First-principles data

Formula	Space group	Theory	Result
orthorhombic Mg3Pd2Au3	Pmmm, No. 47	DFT (r2SCAN)	ρ × λ (worst axis) 13.1 ×10⁻¹⁶ Ω m²
tetragonal K2AsF5	I4mm, No. 107	PET-MAD-S 1.6 (machine-learned potential)	mean atomic volume 16.7 A^3/atom
Ba3CuAg2O6	C2/m	hybrid DFT (HSE06)	ΔH_f -1.44 eV atom⁻¹
orthorhombic HoGaO3	Pnma, No. 62	Boltzmann equation in r2SCAN	r2SCAN coherence fraction κ_C/(κ_P + κ_C) at 300 K 7.24 %; lattice thermal conductivity anisotropy ratio κ_max/κ_min at 300 K (BTE, r2SCAN) 1.08; lattice contribution to the thermal conductivity along the least conducting axis at 300 K, calculated by solving the BTE with the r²SCAN functional 6.68 W m-1 K-1; mean fractional phonon linewidth ⟨Γ/ω⟩ at T = 300 K from r²SCAN 2.2 %; BTE-calculated mean phonon thermal conductivity κ_ph at 300 K using the r²SCAN functional 6.98 W m-1 K-1